Computed values

ZrSnS3 [Pnma], neutral Sn vacancy, Sn-rich / r2SCAN+rVV10 / formation energy 2.6 eV
Ag1 Au3 Sr2 [#8], point defect Va_Au⁰ (site 3 of 3), 24-atom host supercell, chemical potentials taken from the elemental phases / PBEsol / formation energy 1.3 eV